First-principles data

tetragonal GaZn₂AuSr (space group I4mm, No. 107) | r²SCAN | unit-cell volume (Z = 2) 206.9 Å³ | volume per atom 20.69 Å³
cubic IrNiSi (space group F4̄3m, No. 216) | r²SCAN | unit-cell volume (Z = 4) 161.2 Å³
triclinic SrCdTe₂O₆ (space group P1, No. 1) | r²SCAN | unit-cell volume 160.0 Å³ | number of atoms in the cell 10
monoclinic V₂CrInO₈ (space group C2/m, No. 12) | PET-OMat-S (machine-learned potential) | unit-cell volume (Z = 2) 318.8 Å³
rock-salt indium nitride (space group Fm3̄m, No. 225) | PET-OMAD-S (machine-learned potential) | unit-cell volume (Z = 4) 100.6 Å³
rhombohedral InGeTe (space group R3̄m, No. 166) | r2SCAN+rVV10 | unit-cell volume (hexagonal axes) 559.8 Å³ | number of formula units Z 6 | volume per atom 31.10 Å³
cubic PbAl₂ (space group Fm3̄m, No. 225) | r²SCAN | unit-cell volume 321.0 Å³ | number of atoms in the cell 12
Zr3O5(O2) (space group P21/c) | r2SCAN+rVV10 | unit-cell volume 448.4 Å³ | number of atoms in the cell 40
monoclinic Co₂K₃O₄ (space group C2/c, No. 15) | r2SCAN+U | unit-cell volume 587.2 Å³ | number of atoms in the cell 36
cubic SbSO₄F₃ (space group P2₁3, No. 198) | r2SCAN+rVV10 | unit-cell volume (Z = 4) 498.6 Å³
monoclinic NbTaLu₂O₈ (space group P2, No. 3) | MACE-MPA-0+D3(BJ) (machine-learned potential) | unit-cell volume 141.4 Å³ | number of atoms in the cell 12 | volume per atom 11.79 Å³
tetragonal AlMoW₂ (space group P4₂/mmc, No. 131) | TM | unit-cell volume (Z = 2) 122.0 Å³
B3 magnesium telluride | r2SCAN+rVV10 | unit-cell volume 266.9 Å³ | number of formula units Z 4
tetragonal CdLi₂I₄ (space group I4̄2m, No. 121) | r2SCAN+rVV10 | unit-cell volume 500.1 Å³ | number of formula units Z 2
orthorhombic K₅BN₂Cl₂ (space group Immm, No. 71) | r²SCAN | unit-cell volume 499.6 Å³ | number of atoms in the cell 20
cubic SnPdMgLi (space group F4̄3m, No. 216) | r²SCAN | unit-cell volume 269.6 Å³ | number of formula units Z 4 | volume per atom 16.85 Å³